Computed values

Within HISS, AsZr3 (space group Pm-3n) is found to have an isotropic Poisson ratio (VRH) of 0.352, a polycrystalline P-wave velocity of 4.750 km s⁻¹, a shear sound speed (polycrystalline) of 2.269 km s⁻¹ and a Debye characteristic temperature from elastic data of 279.1 K.
TaW2 (space group Fd-3m) was studied in hybrid DFT (HSE06), where its isotropic Poisson ratio (VRH) equals 0.332, its polycrystalline P-wave velocity equals 4.880 km s⁻¹, its shear sound speed (polycrystalline) equals 2.450 km s⁻¹ and its Debye characteristic temperature from elastic data equals 316.7 K.